{"formula": "AlZn2CdNaSe5", "sg": "#19", "xc": "DFT (r2SCAN)", "cell volume [Å³]": 966.0, "number of formula units Z": 4}
{"formula": "hcp Hf", "sg": "P63/mmc", "xc": "DFT (LDA)", "conventional cell volume [Å³]": 41.19, "number of atoms in the cell": 2}
{"formula": "Al3TiN4", "sg": "#139", "xc": "DFT-PBEsol", "unit cell volume (16 atoms) [Å³]": 138.3}
{"formula": "In3Au3Ni4", "sg": "#10", "xc": "DFT (r2SCAN)", "unit-cell volume [Å³]": 166.4, "number of formula units Z": 1}
{"formula": "TiSi3O8", "sg": "#65", "xc": "DFT (r2SCAN)", "unit cell volume (24 atoms) [Å³]": 202.6}
{"formula": "Sn3Si3N8", "sg": "#44", "xc": "DFT-PBEsol", "unit-cell volume [Å³]": 299.8, "number of formula units Z": 2}
{"formula": "HfClI3", "sg": "#186", "xc": "vdW-DF", "unit cell volume [Å³]": 482.7, "number of formula units Z": 2}
{"formula": "WNb3O6", "sg": "#146", "xc": "DFT (r2SCAN)", "unit cell volume (hexagonal axes) [Å³]": 338.7, "number of formula units Z": 3, "volume per atom [Å³]": 11.29}
{"formula": "Hf7O8N4", "sg": "#1", "xc": "DFT-PBE", "unit cell volume [Å³]": 232.8, "number of formula units Z": 1}
{"formula": "AlInB2P4", "sg": "#25", "xc": "DFT (r2SCAN)", "unit cell volume [Å³]": 134.8, "number of formula units Z": 1}
{"formula": "PbCo2V", "sg": "#225", "xc": "PET-OMat-S (machine-learned potential)", "cell volume V [Å³]": 230.9, "number of formula units Z": 4}
{"formula": "Y5Si3", "sg": "P63/mcm", "xc": "MACE-MPA-0 (a learned potential that was trained on PBE), at its own relaxed structure and not DFT's", "conventional cell volume [Å³]": 393.3, "number of atoms in the cell": 16, "volume per atom [Å³]": 24.58}
{"formula": "MgCeRu2P2", "sg": "P-3m1", "xc": "DFT (r2SCAN)", "unit cell volume (6 atoms) [Å³]": 98.24}
{"formula": "Al2PtRh", "sg": "#65", "xc": "N12", "unit-cell volume (Z = 2) [Å³]": 109.7}
{"formula": "Fe4ZrSiGe", "sg": "#65", "xc": "DFT-PBEsol", "volume of the conventional unit cell (28 atoms) [Å³]": 352.5, "volume per atom [Å³]": 12.59}
{"formula": "Ta6CoC3S6", "sg": "#12", "xc": "DFT (r2SCAN)", "cell volume (Z = 2) [Å³]": 479.7}